Formula & Symmetry & Case & Functional & EB referred to the Fermi level [eV] & Shift in binding energy [eV] & Initial-state BE shift [eV] & Final-state relaxation component of ΔBE [eV] \\
\hline
ZrTiN2 & P4/mmm & titanium 2p core state, reference: titanium, in space group 194 & r2SCAN & 454.73 & 0.93 & 1.30 & -0.37 \\
α′-Ag3In & - & indium 3d core state, reference: indium, in space group 139 & r2SCAN & 444.05 & 0.15 & 0.18 & -0.03 \\